First-principles data

Mn2NbZr (Fm-3m) by r2SCAN-L → magnetic moment 0.48 μB per formula unit
CsKO14Pa2Si4 (Amm2) by r²SCAN → total magnetic moment 0.00 μB per formula unit